Computed values

According to DFT-r2SCAN, KIrZnH6 [P312] has a computed direct band gap with SOC of 3.09 eV.

According to r²SCAN+rVV10, Rb2Sc2ZrTe6 [C2/m] has a computed direct band gap with SOC of 0.79 eV.

According to r²SCAN+rVV10, Ba3LaBiS6 [R-3c, #167] has a computed direct band gap with SOC of 2.13 eV.

At the DFT-r2SCAN level, NaPbVO5 [C2/c] shows a computed direct band gap with SOC of 1.92 eV.

According to r²SCAN+rVV10, AuAsO2 [C2] has a computed direct band gap with SOC of 1.65 eV.